Simulation summary

Calculations on o-Ni₄B₃ (under an applied pressure of 3 GPa) with LDA yield a DOS within ~0.4 eV of EF of 0.342 states/eV per atom.

Calculations on muriate of potash (temperature: 300 K) with r2SCAN+rVV10 yield a median heat-carrier MFP of 13 nm, a thermal-conductivity-weighted median phonon group velocity of 2.5 km/s and a median heat-carrier lifetime of 4.1 ps.